According to DFT (r2SCAN), LaNiRh2Ga4 (R-3m) has an electronic density of states at the Fermi level N(E$_F$) of 0.45 per eV per atom. At the DFT (r2SCAN) level, hexagonal Rh$_6$ZnP$_4$ (P$\bar{6}$m2, #187) shows an unscreened intraband plasma energy of 2.97 eV, a minimum unscreened plasma energy over polarizations of 2.63 eV, a position of the lowest plasmon resonance of 21.09 eV, a solar absorptance of an opaque sample of 49 %, a luminous transmittance of a 10 nm thick film of 25 % and a bandwidth of hyperbolic dispersion of 0.00 eV. According to DFT (r2SCAN), rhombohedral AgPS$_2$ (R$\bar{3}$, #148) has a bulk modulus B$_0$ of 34 GPa. According to hybrid DFT (HSE06), CsKHg2Sb2 (P-3m1) has a theoretical bandgap of 0.00 eV. At the r²SCAN+rVV10 level, TaSe2 (P-1) shows a magnetic moment of 0.02 Bohr magnetons per atom. According to DFT (r2SCAN), Chevrel phase LiMo$_6$Se$_8$ (R$\bar{3}$, #148) has a single-crystal elastic constant C11 of 50.5 GPa, a single-crystal elastic constant C12 of 37.5 GPa, a single-crystal elastic constant C13 of 34.2 GPa, a single-crystal elastic constant C33 of 113 GPa, a single-crystal elastic constant C44 of 23.7 GPa and a single-crystal elastic constant C14 of 9.8 GPa. At the vdW-DF2 level, tetragonal SrCoSi$_6$ (P4/mmm, #123) shows a formation energy per atom of 0.08 eV per atom. According to DFT (r2SCAN), trigonal Zr$_3$As$_2$P (P$\bar{3}$m1, #164) has a zirconium 4d occupation number per atom of 3.1, an E$_F$-referenced center of mass of the occupied Zr 4d partial DOS of -3.43 eV, an arsenic 4s occupation number per atom of 1.5, an E$_F$-referenced center of mass of the occupied As 4s partial DOS of -11.96 eV, an arsenic 4p occupation number per atom of 3.8 and an E$_F$-referenced center of mass of the occupied As 4p partial DOS of -3.99 eV. According to HISS, cubic MgGdCu$_2$ (Fm$\bar{3}$m, #225) has a magnetic moment of 1.99 Bohr magnetons per atom. At the DFT (r2SCAN) level, orthorhombic TiPd$_6$Au$_2$ (Fmmm, #69) shows an interband contribution to ε$_2$ at 3 eV of 15 and an interband contribution to ε$_2$ at 5 eV of 5.0. At the DFT (r2SCAN) level, rhombohedral Ca$_3$Mg$_7$Al$_2$ (R$\bar{3}$m, #166) shows a volume-normalised absorption cross-section of a small spherical particle in water over 400–700 nm of 18 μm²/μm³ and a volume-normalised absorption cross-section of a small spherical particle in water over 700–1350 nm of 3.1 μm²/μm³. According to r²SCAN+rVV10 with HSE06 band edges, F$_{Se}$ in monoclinic Cu$_3$Ga$_3$Te$_4$Se$_2$ (C2, #5) (Wyckoff position 2a (0, 0.25, 0)) has a (+/-) transition level above the valence band of 0.71 eV and a (+/-) transition level below the conduction band of 0.60 eV. According to r²SCAN+SOC, tetragonal Pt$_2$MnIn (I4/mmm, #139) has a spin part of the magnetisation of 0.79 T. At the DFT (r2SCAN) level, tetragonal YbCu$_4$Al$_8$ (I4/mmm, #139) shows a mean onsite force constant of the ytterbium atoms of 114 N/m, a mean onsite force constant of the copper atoms of 100 N/m and a mean onsite force constant of the aluminum atoms of 119 N/m. At the DFT (r2SCAN) level, trigonal BaAgRhF$_6$ (P312, #149) shows an EFG V$_{zz}$ (Ag) of 5.30 ×10²¹ V/m², an asymmetry parameter of the electric field gradient at Ag of 0.00, an EFG V$_{zz}$ (Ba) of -0.50 ×10²¹ V/m², an asymmetry parameter of the electric field gradient at Ba of 0.00, a magnitude of C$_Q$(Ba) of 2.87 MHz and a maximum barium nuclear quadrupole resonance (NQR) frequency of 1.44 MHz. At the DFT (r2SCAN) level, monoclinic Ag$_4$ScF$_7$ (C2/m, #12) shows an average Bader charge of Ag of 0.76 e, an average Bader charge of Sc of 2.24 e and an average Bader charge of F of -0.76 e.